According to the single-layer tool (HSE06, on r2SCAN+rVV10's structure), PbFCl-type BiOBr has a band gap E$_{g}$ of an isolated single layer at the HSE06 level of 3.38 eV.
At the r2SCAN level, a neutral In vacancy in α′-Ag3In in Pm-3m (In-rich) shows a formation energy without structural relaxation of 0.94 eV and a change in total magnetization of 0.0 μ_B.
At the r2SCAN level, intermetallic Mn$_{2}$Fe$_{3}$Zn in P4/mmm shows an atomic volume of 12.8 Å3/atom.
According to r2SCAN with HSE06 band edges, a lithium dopant on a mercury site (Li$_\text{Hg}$) in magnesium mercury cadmium sulfide Mg$_{2}$HgCdS$_{4}$ in I$\bar{4}$2m has a luminescence band width at 300 K for capture of an electron by the defect with charge 0 of 0.51 eV.
At the r2SCAN level, the intermetallic SrAu$_{3}$In$_{3}$ (121) surface in Pmmn shows a work function Φ of 3.88 eV.
At the r2SCAN+rVV10 level, AgIn$_{2}$Po$_{3}$I in Cm shows an effective hole mass parallel to b of 0.17 m_e, a hole effective mass at 3° from the c axis of 1.2 m_e and a hole effective mass at 3 degrees from the direction perpendicular to the bc plane of 24 m_e.
According to MACE-MPA-0 (machine-learned potential), Ti$_{2}$GeO in R3m (remark: doubtful: it relaxed to a cell whose proportions differ from the given one's by over 8%) has a lowest ω$_{opt}$(Γ) (< 0 if imaginary) of 116.6 cm⁻¹.
At the PET-OMat-S (machine-learned potential) level, ZrAuAl in F-43m (-1% biaxial strain in the (001) plane) shows a strain energy E$_{s}$ of 2.261 meV atom⁻¹ and a mean in-plane normal stress in the tension-positive convention of -1.711 GPa.